Calculated properties

## intermetallic PdSn2 [No. 225], +3% uniaxial strain along [001], other dimensions held
HSE results
remark: without LO-TO splitting
highest zone-center phonon: 130 cm-1

## MnY6Si2S14 [No. 143]
r²SCAN results
remark: without LO-TO splitting
highest zone-center phonon: 565 cm-1

## HgCrO4 [Cmcm]
r²SCAN results
remark: without LO-TO splitting
highest zone-center phonon: 941 cm-1

## barium vanadium selenide Ba3V2Se8 [No. 166]
r2SCAN+rVV10 results
remark: has imaginary modes; without LO-TO splitting
highest zone-center phonon: 416 cm-1

## scandium cadmium aluminum oxide ScCd3AlO6 [No. 160], at 16 GPa
r²SCAN results
remark: without LO-TO splitting
highest zone-center phonon: 789 cm-1

## copper cobalt fluoride Cu2CoF6 [No. 12]
r2SCAN+U results
remark: without LO-TO splitting
highest zone-center phonon: 620 cm-1

## UNi5 [F-43m], +4.5% biaxial strain in the (111) plane
PET-OMat-S (machine-learned potential) results
remark: without LO-TO splitting
highest zone-center phonon: 373 cm-1

## SrSnAs2O8 [No. 12]
r²SCAN results
remark: has imaginary modes; without LO-TO splitting
highest zone-center phonon: 933 cm-1